First-principles data

FrMnP (P4/nmm)
functional: HSE06
theoretical minimum direct energy gap: 1.24 eV
theoretical band gap with SOC: 1.24 eV

C8H18N4O3 (C2/c)
functional: HSE06
theoretical minimum direct energy gap: 6.43 eV
theoretical band gap with SOC: 6.26 eV

HgCdBr4 (No. 115)
functional: HSE06
theoretical minimum direct energy gap: 2.86 eV
theoretical band gap with SOC: 2.70 eV
theoretical smallest direct gap including spin–orbit coupling (SOC): 2.70 eV

BaCaMn2Cl8 (No. 147)
functional: HSE06
theoretical minimum direct energy gap: 5.47 eV

UNp4S10 (No. 87)
functional: HSE06
theoretical minimum direct energy gap: 1.99 eV

RaF4 (No. 166)
functional: HSE06
theoretical minimum direct energy gap: 3.00 eV
theoretical band gap with SOC: 2.92 eV
theoretical smallest direct gap including spin–orbit coupling (SOC): 2.93 eV

Mn2As2O7 (No. 5)
functional: HSE06
theoretical minimum direct energy gap: 3.28 eV

CoSCl (C2/m)
functional: r2SCAN+rVV10
theoretical minimum direct energy gap: 1.11 eV

Li2NdTmSe4 (P2/m)
functional: HSE06
remark: 4f levels left out
theoretical minimum direct energy gap: 2.24 eV

SrW6Br6Cl8 (R-3)
functional: HSE06
theoretical minimum direct energy gap: 4.30 eV
theoretical band gap with SOC: 4.08 eV

Cs2AgSbBr6 double perovskite (Fm-3m)
functional: HSE06
theoretical minimum direct energy gap: 2.67 eV
theoretical band gap with SOC: 1.44 eV
theoretical smallest direct gap including spin–orbit coupling (SOC): 2.61 eV
expt.: band gap 1.64 eV (double perovskite, indirect)

BaGa2O4 (No. 36)
functional: r²SCAN
theoretical minimum direct energy gap: 3.85 eV

FeV(PO4)2F2 (P-1)
functional: r2SCAN+U
theoretical minimum direct energy gap: 1.65 eV

Ba6AsP3 (No. 146)
functional: r2SCAN+rVV10
theoretical minimum direct energy gap: 1.16 eV

Bi2TaO5F (No. 29)
functional: HSE06
theoretical minimum direct energy gap: 3.96 eV
theoretical band gap with SOC: 3.37 eV
theoretical smallest direct gap including spin–orbit coupling (SOC): 3.37 eV

Ga3Mo(NO2)4(NO3)16 (No. 1)
functional: HSE06
theoretical minimum direct energy gap: 1.81 eV